CrIr2MoO10 (P1)
functional: DFT (r2SCAN)
magnetic moment: 0.00 μB per atom

YSc2Al2 (Cmcm)
functional: DFT (r2SCAN)
EFG V_zz (Y): 2.44 ×10²¹ V/m²
Y quadrupolar asymmetry parameter η_Q: 0.15

Cu2Mn3O8 (C2/m)
functional: DFT (r2SCAN)
maximum atomic magnetic moment μ_max: 2.50 μB
magnetisation μ_0M: 0.00 T
E(lowest non-FM order) − E(FM): -2 meV per magnetic atom

SrCa8Bi6 (R-3)
functional: hybrid DFT (HSE06)
high-frequency dielectric constant ε_∞: 8.45
index of refraction: 2.91
birefringence δ: 0.177
normal-incidence reflectance below the band gap: 0.238
electronic polarizability: 91.8 Å³ per formula unit

Ca8Ni2Ag (P-1)
functional: DFT (r2SCAN)
EFG V_zz (Ni): -1.47 ×10²¹ V/m²
Ni quadrupolar asymmetry parameter η_Q: 0.86
absolute value of the nuclear quadrupole coupling constant of nickel: 5.74 MHz
highest Ni NQR frequency: 3.21 MHz
EFG V_zz (Ag): -8.73 ×10²¹ V/m²
Ag quadrupolar asymmetry parameter η_Q: 0.29

TaV2MoO6 (R3), under 2.5 GPa
functional: hybrid DFT (HSE06)
remark: doubtful
theoretical bandgap energy: 1.99 eV

CuTaO3F (P-1)
functional: r2SCAN+U
hull distance: 36 meV atom⁻¹
crystallographic density D_x: 6.90 g/cm3
formation enthalpy with spin-orbit coupling: -2.474 eV atom⁻¹

CsAgTe (P-6m2)
functional: DFT (LDA)
direction-averaged hole mass m_h (harmonic mean): 0.228 mₑ

BaTa2O6 (C2/m)
functional: r2SCAN shifted to the HSE06 gap
n (E ∥ b, λ = 589 nm): 1.88
index of refraction at 589 nm for light polarized 21° from the c-axis: 1.92
real part of the refractive index at 589 nm with the electric field 43° off the a axis: 2.02

AsSeCl (C2/m), two-dimensional crystal, 1-layer-thick film
functional: HSE06+D3
cleavage energy: 0.19 J/m^2

La2GeWO8 (I-4), conduction electrons
functional: HSE06 with spin–orbit coupling
maximum S²σ/τ at 300 K: 8.8 ×10¹⁰ W/(m K² s)
maximum S²σ/τ at 600 K: 14 ×10¹⁰ W/(m K² s)
maximum S²σ/τ at 900 K: 15 ×10¹⁰ W/(m K² s)

a-Ge–Si–Sb–Se (23 at.% Ge, 18 at.% Si, 18 at.% Sb and 41 at.% Se)
functional: r2SCAN with HSE06's shift
remark: a learned potential made the glass
n(1550 nm): 3.515

RbNa2AuO2 (010) (Pnnm), 10.1 Å thick
functional: HISS+SOC
theoretical minimum direct band gap: 2.906 eV

TiRhIr2Al4 (R-3m)
functional: DFT (r2SCAN)
abs(m_spin) on Ti (SOC): 1.04 μB

Mo2AlRh (Cmmm)
functional: hybrid DFT (HSE06)
remark: without LO-TO splitting
highest optical phonon frequency at Γ: 359 cm⁻¹

RbLuMnS3 (Cmcm)
functional: r2SCAN+rVV10 shifted to the HSE06 gap
photon energy at which the direct absorption coefficient reaches 1 μm⁻¹: 3.41 eV
theoretical absorption threshold measured from the band-gap energy: 0.18 eV
photon energy at which the direct absorption coefficient reaches 10 μm⁻¹: 3.54 eV
direct absorption coefficient at 589 nm: 0.00 per μm
ideal solar cell efficiency η (thickness L = 0.5 μm, direct absorption): 1.7 %

Zr4CuGaC2 (P-6m2)
functional: SevenNet-0 (machine-learned potential)
remark: without LO-TO splitting
highest optical phonon frequency at Γ: 494 cm⁻¹

Ca3YPt4 (I4/mmm)
functional: M11-L
N(E) within ~0.2 eV of E_F: 0.338 states/eV per atom

GeV4Se4S4 (F-43m)
functional: DFT (r2SCAN)
remark: has imaginary modes; without LO-TO splitting
highest optical phonon frequency at Γ: 311 cm⁻¹

BaMnV2O8 (P-3)
functional: r2SCAN+U
effective mass of electrons: 13.00 mₑ

Cu3In2GaO6 (C2/m)
functional: DFT (PBEsol)
remark: doubtful
orientation-averaged phonon thermal conductivity at 300 K: 15.90 W/(m·K)
directionally averaged lattice thermal conductivity at 300 K without isotope scattering: 16.07 W/(m·K)

Hf4ZrS8Te2 (C2/m)
functional: rev-vdW-DF2
N(E) within ~0.4 eV of E_F: 0.198 states/eV per atom

MnAlZrO5 (Cmc21)
functional: hybrid DFT (HSE06)
theoretical bandgap energy: 3.48 eV

Ta3Nb4Rh (P4/mmm)
functional: DFT (r2SCAN)
ħω_p (intraband, unscreened): 5.89 eV
unscreened plasma energy (minimum over polarisation directions): 4.65 eV
lowest plasmon frequency: 21.52 eV
−Re(ε)/Im(ε) at a wavelength of 633 nm: 0.52
solar absorptance at zero transmittance: 31 %
visible transmittance T_vis at a film thickness of 10 nm: 22 %

AgNiSbS3 (P2_12_12_1), antimony vacancy
functional: r2SCAN with HSE06 band edges
PL FWHM (300 K, hole capture, initial charge -2): 0.36 eV

La6ZnSi2 (Immm)
functional: DFT (r2SCAN)
N_5d(E_F) of La in states/(eV·La atom): 0.87
N_4f(E_F) of La in states/(eV·La atom): 0.080
N_3d(E_F) of Zn in states/(eV·Zn atom): 0.015
N_3p(E_F) of Si in states/(eV·Si atom): 0.21

Ti2SnO6 (P-31m)
functional: DFT (r2SCAN)
in-plane (ab) electron effective mass: 0.81 mₑ
m_e* along c: 1.2 mₑ

Ru2O5 (C2/m)
functional: DFT (r2SCAN)
minimum ruthenium–oxygen bond distance d_min: 1.84 angstrom

RuO4 (I-42m)
functional: sX-LDA
theoretical minimum direct band gap: 3.507 eV

P6/mmm SrAg5(0001) on P63/mmc GaSe(0001)
functional: r2SCAN+rVV10 with HSE06 band edges
remark: this method failed a lab check: a barrier's change between two metals on one substrate
electron injection barrier: 0.258 eV
hole injection barrier: 1.54 eV

CaHe2HfF6 (Fm-3m)
functional: DFT (PBEsol)
G_VRH: 24.69 GPa
polycrystalline Young's modulus (Hill): 65.13 GPa
C11: 154.8 GPa
C12: 12.60 GPa
C44: 9.85 GPa

AsSF (P21/m), F vacancy
functional: hybrid DFT (HSE06)
remark: further charges may be stable
(+1/0) CTL above the VBM: 1.35 eV
donor ionization energy (+1/0): 2.09 eV
acceptor ionization energy (0/−1): 2.42 eV
(0/−1) CTL below the CBM: 1.02 eV